{"compound": "trigonal EuYbCu₂Sb₂", "space_group": "P3̄m1, trigonal", "method": "r²SCAN", "heat of formation [eV atom⁻¹]": -0.8}